DFT results

r2SCAN+U predicts that Bi1 Co1 O5 Sn1 (C2/c) has a formation energy of -1.4 eV per atom. r²SCAN gives Ge5 La8 S1 (I-4) a formation energy of -1.1 eV per atom.